compound, space group, functional, result
Hg5SnSe4Te2, Pmm2, PBEsol, volume of the conventional unit cell (12 atoms) 303.1 Å³; volume per atom 25.26 Å³
hcp Pr, P63/mmc, r²SCAN, volume of the conventional unit cell 73.94 Å³; number of atoms in the cell 2; volume per atom 36.97 Å³